Calculations on CaWMnP₂ (I4̄m2) (ε_[100] = -1%, uniaxial) with PBEsol yield a density of states within about 0.2 eV of the Fermi level of 0.654 states/eV per atom, a spin polarisation near the Fermi level of -0.16 %, a largest spin moment on one atom of 2.286 μB, an energy relative to the unstrained cell of 0.401 meV/atom and a uniaxial stress, positive in tension of -0.856 GPa. With LDA, we obtain for Pt$_2$ZrS$_3$Te$_3$ (P3m1) a density of states within about 0.2 eV of the Fermi level of 0.422 states/eV per atom. With r2SCAN, we obtain for ZrIr$_2$In (I4/mmm) a density of states within about 0.2 eV of the Fermi level of 0.234 states/eV per atom, a mean Fermi velocity of 8.580 10⁵ m/s, a Drude plasma energy (along c) of 8.500 eV and a resistivity times mean free path, ρλ (along c) of 6.147 10⁻¹⁶ Ω m². Calculations on PtAuAg2 (P4mm) with PBEsol+SOC yield a density of states within about 0.2 eV of the Fermi level of 0.460 states/eV per atom and a mean Fermi velocity of 6.959 10⁵ m/s.